Calculated properties

crystal, symmetry, system, functional, remark, result
lead tin oxide (PbSn₃O₈), R-3, "bands: hse06, direction: fastest, kelvin: 300, field: 300, length: 50", ensemble Monte Carlo (on r2SCAN's valleys corrected by HSE06), -, electron peak velocity v_peak 2.81 10⁷ cm/s; electric field to reach 90% of the maximum electron drift velocity 130 kV/cm; average electron velocity over the first 50 nm at 300 kV/cm 3.61 10⁷ cm/s; μ_e along the field (Monte Carlo) 380 cm² V⁻¹ s⁻¹
Ag₂CdGeSe₃S, Cm, "bands: hse06, direction: fastest, kelvin: 300, field: 100, length: 50, height: 0.49", "ensemble Monte Carlo (on r2SCAN's valleys corrected by HSE06, with an input set by hand)", "with an input chosen by hand, with imaginary phonons left out", electron peak velocity v_peak 1.543 10⁷ cm/s; electric field to reach 90% of the maximum electron drift velocity 12 kV/cm; field E_p at the maximum of the electron velocity-field characteristic 16 kV/cm; drop in electron drift velocity from its peak to its value at twice the peak field 30 %; electron v_d (100 kV/cm) 0.63 10⁷ cm/s; average energy per electron in an electric field of 100 kV/cm 0.519 eV